formula & symmetry & case & theory & remark & result & experiment \\
\hline
monoclinic La$_2$FeGe$_2$ & No. 12 & - & DFT (r2SCAN) & - & La 5d orbital occupancy per atom 2.2; barycentre of the filled part of the La 5d band referenced to the Fermi energy -2.09 eV; La 4f orbital occupancy per atom 0.2; barycentre of the filled part of the La 4f band referenced to the Fermi energy -1.55 eV; Fe 3d orbital occupancy per atom 6.6; barycentre of the filled part of the Fe 3d band referenced to the Fermi energy -2.96 eV & - \\
GaN & - & substitutional Cl on the N site ($\mathrm{Cl_{N}}$), 12.5% Cl & DFT (PBEsol) & - & computed largest eigenvalue gap in the neighborhood of the Fermi level 0.754 eV; computed gap between the highest occupied and lowest unoccupied levels 0.000 eV & undoped GaN (2H, P63mc): band gap 3.39 eV (300 K) \\
RbCl2 & I4/mmm & - & hybrid DFT (HSE06) & - & lowest ω$_{opt}$(Γ) (< 0 if imaginary) 28.95 cm-1 & - \\
RbUTeSe & R3m & - & r2SCAN+rVV10 shifted to the HSE06 gap & - & computed onset–gap separation (E$_{onset}$ − E$_{gap}$) 0.00 eV; optical absorption edge at 10 μm⁻¹ (direct transitions only) 1.13 eV; absorption coefficient at 589 nm from direct transitions 10 per μm; photovoltaic efficiency limit of a 0.5 μm film from direct optical transitions 32.1 % & - \\
orthorhombic LaNi$_2$ZnAl$_4$ & No. 71 & - & DFT (r2SCAN) & - & B$_0$ 97 GPa & - \\
orthorhombic TiOF$_2$ & No. 20 & at 600 K & r2SCAN+rVV10 & - & median free path of the heat carriers 5.3 nm; median group velocity of heat-carrying phonons 3.1 km s⁻¹; thermal-conductivity-weighted median phonon lifetime 1.9 ps & - \\
Co3ZnGa3 & Pnma & - & DFT (r2SCAN) & - & mass density 8.34 g/cm³; energy above the convex hull of competing phases 15 meV/atom; atomization energy per atom 3.61 eV/atom; D(E$_F$) 0.27 per eV per atom & - \\
I4/mmm ZrH2(101) on I-4 ZnAl2Te4(100) & - & - & r2SCAN+rVV10 & this method failed a lab check: work of separation & separation work 0.531 J m-2 & - \\